Q: What does r²SCAN give for Pd2Cr (space group Immm, orthorhombic)?
A: The magnetization M is 0.00 μ_B/atom.

Task: estimate the r2SCAN+D4 result for MoBi2O5Cl2 (space group C2/m, monoclinic).
Answer: magnetization M 0.00 μ_B/atom

Task: estimate the vdW-DF-cx result for C6H23N3NiO7Se (space group P-1, triclinic).
Answer: magnetization M 0.05 μ_B/atom

Task: estimate the r2SCAN+rVV10 result for Ga3SiCN3 (space group Pm, monoclinic).
Answer: magnetization M 0.00 μ_B/atom

Q: What does r2SCAN+U give for ScFeCaO4 (space group P4_122, tetragonal)?
A: The magnetization M is 0.00 μ_B/atom.

Q: What does r²SCAN give for Be2Ni2P (space group I4mm, tetragonal)?
A: The magnetization M is 0.00 μ_B/atom.

Q: What does r²SCAN give for FeCo2 (space group C2/c, monoclinic) (uniaxially strained by +1.2% along [010])?
A: The magnetization M is 2.05 μ_B/atom.

Task: estimate the r²SCAN result for ScIr3Ga2 (space group Cmmm).
Answer: magnetization M 0.00 μ_B/atom